First-principles data

Q: What does r2SCAN+rVV10 give for triclinic C10H8CoN6O4S2 [P-1, triclinic]?
A: The mean Co spin magnetic moment including the spin polarization it induces is 3 μ_B.

Q: What does r²SCAN give for orthorhombic In2PdLa5 [Pbam, orthorhombic]?
A: The B_0 is 35 GPa.

Task: estimate the r2SCAN+U result for monoclinic MnNiIO6 [C2/c, monoclinic].
Answer: mean Bader basin volume V_Bader of Ni 8.2 Å3, mean Bader basin volume V_Bader of Mn 8.6 Å3, mean Bader basin volume V_Bader of I 8.4 Å3 and mean Bader basin volume V_Bader of O 11.9 Å3

Q: What does HSE give for tetragonal RhCo2Fe [I-4m2, tetragonal] (remark: doubtful: it relaxed to a cell whose proportions differ from the given one's by over 8%)?
A: The E_f is -0.29 eV/atom.

Q: What does r2SCAN+U give for Co3OF5 [Pmn21]?
A: The max. atomic-sphere spin moment m_s is 2.82 μ_B, the avg. spin splitting (VBM − 1 eV to VBM) is 0.029 eV, the average spin splitting in the lowest 1 eV of unoccupied states is 0.025 eV and the ΔE (lowest non-altermagnetic order minus lowest altermagnetic order) is 3.8 meV per magnetic atom.

Task: estimate the HSE result for the (010) surface of Ga2Al3As5 [Cm] (4.0 Å film).
Answer: theoretical VBM–CBM gap 2.48 eV

Task: estimate the r²SCAN result for tetragonal Al2PdCo [P4/mmm, tetragonal].
Answer: V/N 12.9 Å³/atom

Q: What does r²SCAN give for hexagonal AlGa3U2 [P63/mmc, hexagonal]?
A: The closest U–U contact distance is 2.60 Å, the closest Ga–Ga contact distance is 2.67 Å and the nearest-neighbour bond length d(Ga–Al) is 2.69 Å.

Task: estimate the r2SCAN+rVV10 result for tetragonal GaMn3Cu2O8 [P43212, tetragonal].
Answer: V/N 10.1 Å³/atom

Q: What does PET-MAD-S 1.6 (machine-learned potential) give for LaRuSi3 [I4mm]?
A: The V/N is 18.0 Å³/atom.

Q: What does r²SCAN give for monoclinic Al2Sr3Si4 [C2/m, monoclinic]?
A: The unscreened Drude plasma frequency ħω_p is 3.81 eV, the lowest unscreened intraband plasma energy over electric-field directions is 2.45 eV, the lowest plasmon excitation energy is 13.03 eV, the total solar absorptance of an opaque surface is 53 %, the visible light transmission (VLT) through a 10 nm film is 50 % and the hyperbolic bandwidth is 0.00 eV.

Task: estimate the HSE06 with spin–orbit coupling result for holes in monoclinic Sb2S3 (antimony sulfide) [C2/m, monoclinic].
Answer: thermopower at 900 K for a doping level of 1e+18 cm⁻³ 733 uV/K, thermopower at 900 K for a doping level of 1e+19 cm⁻³ 535 uV/K, thermopower at 900 K for a doping level of 1e+20 cm⁻³ 337 uV/K and thermopower at 900 K for a doping level of 1e+21 cm⁻³ 141 uV/K

Q: What does revTPSS give for hexagonal Ga3ZnSr3Si2 [P-62m, hexagonal]?
A: The V/N is 22.6 Å³/atom.

Q: What does r2SCAN+rVV10 give for monoclinic C10H18Cl4N4O2W [C2/c, monoclinic]?
A: The hull distance is 307 meV/atom, the energy of cohesion is 4.35 eV/atom, the crystallographic density D_x is 2.12 g/cm^3 and the formation enthalpy with spin-orbit coupling is -0.308 eV/atom.

Task: estimate the r²SCAN result for MnP-type PtGe [Pnma] (-1.5% biaxial strain in the (100) plane).
Answer: theoretical VBM–CBM gap 0.00 eV
In the lab, unstrained PtGe (B31, Pnma) shows a band gap of 0 eV (a metal, no gap).

Q: What does r²SCAN give for La2Pd4AuGa3 [P-4m2]?
A: The Re(ε) at 633 nm is -5.1 and the imaginary part of the dielectric constant at a wavelength of 633 nm is 11.

Q: What does HSE give for silicon at the germanium position adjacent to a germanium vacancy defect in rutile germania [P42/mnm, tetragonal] (remark: Si_Ge–v_Ge(-4) may not be converged; Si_Ge–v_Ge can rearrange into a lower defect; v_Ge(-4) may not be converged; v_Ge can rearrange into a lower defect)?
A: The E_bind (positive = bound) for (Si(Ge)-Vac(Ge))[4-] formed from Si(Ge)[0] + Vac(Ge)[4-] is 0.22 eV.

Q: What does r²SCAN give for hexagonal IrB (iridium monoboride) [P63/mmc, hexagonal]?
A: The E_f is -0.22 eV/atom.

Q: What does r²SCAN give for monoclinic CaMoO4 (calcium molybdate) [P2/c, monoclinic] (remark: doubtful)?
A: The orientationally averaged effective hole mass (harmonic average) is 1.980 mₑ.

Q: What does mBEEF give for tetragonal Sn4ZnCu3La2 [P-4m2, tetragonal] (-0.75% biaxial strain in the (001) plane)?
A: The theoretical VBM–CBM gap is 0.00 eV.

Task: estimate the r²SCAN result for Pr2NiSn6 [Amm2].
Answer: E_f -0.55 eV/atom

Task: estimate the r²SCAN result for monoclinic KCuPO4·H2O [P21/c, monoclinic].
Answer: nearest-neighbour bond length d(H–O) 0.98 Å, nearest-neighbour bond length d(P–O) 1.51 Å, nearest-neighbour bond length d(Cu–O) 1.91 Å and nearest-neighbour bond length d(K–O) 2.69 Å

Task: estimate the r²SCAN result for monoclinic SiO2 (silica) [Cm, monoclinic].
Answer: ε(0) 3.1
As measured, SiO2 (amorphous, silica glass) has a static permittivity of 3.8 (298 K).

Task: estimate the r²SCAN result for BaSrRuO4 [I4mm].
Answer: d ln μ/d ln V of the magnetic moment μ 0.19 and incompressibility K 131 GPa